Computed values

* L12 Pd3Pt (Pm-3m): DFT-PBE cell volume V (4 atoms) 61.38 Å³
* ZrSiGe2 (P3m1): DFT-PBE cell volume V (8 atoms) 209.6 Å³
* TlFeO3 (R-3): DFT (r2SCAN) cell volume V (hexagonal axes, Z = 6) 449.8 Å³
* La2Se3O9 (P-1): DFT (r2SCAN) cell volume V (Z = 2) 460.9 Å³, volume per atom 16.46 Å³
* Ca3Ir3In (Cmcm): DFT (r2SCAN) cell volume V 630.8 Å³, number of formula units Z 4
* Ga2RhMn (P4/mmm): DFT (r2SCAN) cell volume V (Z = 1) 55.08 Å³
* W6TaNb2 (C2/m): PET-OMat-S (machine-learned potential) cell volume V 301.8 Å³, number of atoms in the cell 18, volume per atom 16.77 Å³
* MgPbSSe (R-3m): DFT (r2SCAN) cell volume V (hexagonal axes, Z = 6) 561.2 Å³
* BeHgMgS3 (P3m1): DFT-PBEsol cell volume V 245.7 Å³, number of atoms in the cell 12, volume per atom 20.48 Å³
* Ni2CuMo (I-4m2): DFT (r2SCAN) cell volume V (8 atoms) 95.27 Å³, volume per atom 11.91 Å³
* Al4Y10Ge11 (C2/m): DFT (r2SCAN) cell volume V 1070 Å³, number of formula units Z 2, volume per atom 21.40 Å³
* HfBeB (P-6m2): DFT (r2SCAN) cell volume V (Z = 1) 33.72 Å³, volume per atom 11.24 Å³
* NiNbGe2Si2 (C2): DFT (r2SCAN) cell volume V (Z = 2) 176.1 Å³
* ScAgO2 (R-3m): DFT (r2SCAN) cell volume V (hexagonal axes) 199.2 Å³, number of atoms in the cell 12
* CuAg2Co (P2/m): EAM (force field) cell volume V (Z = 1) 58.39 Å³, volume per atom 14.60 Å³
* Ag2Al2SeS3 (C2): DFT-PBEsol cell volume V 343.3 Å³, number of formula units Z 2
* MoTiSiGe (Pmm2): DFT-PBEsol cell volume V 120.4 Å³, number of atoms in the cell 8, volume per atom 15.05 Å³
* D022 TiAl3 (I4/mmm): SevenNet-l3i5 (machine-learned potential) cell volume V 127.2 Å³, number of formula units Z 2
* URb2F6 (P-62m): DFT (r2SCAN) cell volume V (9 atoms) 151.1 Å³
* Sc3GeS2 (P-3m1): MACE-MPA-0 (machine-learned potential) cell volume V (6 atoms) 112.6 Å³
* Li2F (P-3m1): DFT (LDA) cell volume V 34.00 Å³, number of formula units Z 1
* Na3KTe2 (P-4m2): SCAN cell volume V 210.0 Å³, number of formula units Z 1
* Pb3Pt3STe5 (Cm): DFT-PBEsol cell volume V 665.8 Å³, number of formula units Z 2
* V2RhO5F (Pmn2_1): DFT (r2SCAN) cell volume V 185.2 Å³, number of formula units Z 2, volume per atom 10.29 Å³